First-principles data

RbAgGa2Br8 (#147) was studied in HSE06 hybrid DFT, where its calculated minimum direct band gap equals 3.82 eV and its calculated band gap with SOC equals 3.72 eV.
Within optB86b-vdW, Mg2Al2S5 (#164) is found to have a calculated minimum direct band gap of 2.16 eV.
Rb2TlGeBr5 (Cmc21) was studied in r2SCAN+rVV10, where its calculated minimum direct band gap equals 2.01 eV and its calculated band gap with SOC equals 1.97 eV.
Within HSE06 hybrid DFT, In3HfF7 (#8) is found to have a calculated minimum direct band gap of 3.61 eV, a calculated band gap with SOC of 3.12 eV and a calculated direct band gap with SOC of 3.59 eV.
Y4MnS7 (#8) was studied in HSE06 hybrid DFT, where its calculated minimum direct band gap equals 2.03 eV.
CsEr6CI12 (#148) was studied in HSE06 hybrid DFT (remark: 4f levels left out), where its calculated minimum direct band gap equals 0.94 eV and its calculated band gap with SOC equals 0.91 eV.
Within HSE06 hybrid DFT, C20H24CuN2O4 (#2) is found to have a calculated minimum direct band gap of 3.88 eV.
Within r2SCAN meta-GGA, Cs2NbO4H (#36) is found to have a calculated minimum direct band gap of 4.53 eV.
In experiments on ZnO (P63mc), the band gap is 3.35 eV (wurtzite, 300 K, direct). zinc monoxide (on the r2SCAN structure) was studied in PBEsol-1/2, where its calculated minimum direct band gap equals 3.40 eV.
Experiment gives Tl6SI4 (P4/mnc) a band gap of 2.04 eV. Tl6SI4 (P4/mnc) was studied in B3LYP (remark: it relaxed far from the starting structure), where its calculated minimum direct band gap equals 3.07 eV.
Ba2YInO5 (#36) was studied in HSE06 hybrid DFT, where its calculated minimum direct band gap equals 4.04 eV and its calculated band gap with SOC equals 4.04 eV.
Within GW (G₀W₀@r2SCAN), barytocalcite barium calcium carbonate is found to have a calculated minimum direct band gap of 8.51 eV, a quasiparticle weight at the valence band maximum of 0.80, a Z(CBM) of 0.85, a calculated band gap with SOC of 8.30 eV and a calculated direct band gap with SOC of 8.51 eV.